First-principles data

Formula	Space group	Theory	Birefringence Δn at 589 nm for a photon energy below the direct gap	n at 589 nm (for ħω < direct Eg)
Be3Si6H8F6	C2	r2SCAN with independent particles and HSE06's gap, at 589 nm	0.465	1.91